{"compound": "ScCu2", "space_group": "P6/mmm", "method": "PBEsol", "unit cell volume [Å³]": 44.93, "number of atoms in the cell": 3}
{"compound": "Sc2GaAl2N5", "space_group": "C2/m", "method": "PBE", "conventional cell volume [Å³]": 199.6, "number of atoms in the cell": 20}